compound	method	remark	result
film of P213 OsSi(110) on Pbam PbZrO3(100)	r2SCAN+rVV10	-	work of separation 1.33 J m⁻²; shortest film–substrate distance 1.61 Å; dipole-induced potential shift at the interface 1.41 eV
P63/mmc Tm(0001) on Fm-3m TaN(100)	r2SCAN+rVV10	-	work of separation 3.15 J m⁻²; shortest film–substrate distance 2.25 Å; work function difference (film minus the substrate) 0.415 eV
Hf(0001) on CaCO3(10−14) (calcite structure)	r2SCAN+rVV10	this method failed its lab check	work of separation 0.91 J m⁻²; work of adhesion W_ad (at most 2γ_metal) 0.91 J m⁻²; angle of contact 125 °
film of P63/mmc Re(0001) on R-3c Ga2O3(0001)	r2SCAN+rVV10	this method failed a lab check: work of separation	work of separation 2.74 J m⁻²